DFT results

Task: estimate the SevenNet-l3i5 (machine-learned potential) result for Hf2PdCu2 (space group P4/mbm) (remark: doubtful: it relaxed to a cell whose proportions differ from the given one's by over 8%).
Answer: unit cell volume 164.9 Å³, number of atoms in the cell 10 and volume per atom 16.49 Å³

Task: estimate the WC result for TiRuFeGe (space group F-43m).
Answer: unit cell volume (Z = 4) 204.3 Å³ and volume per atom 12.77 Å³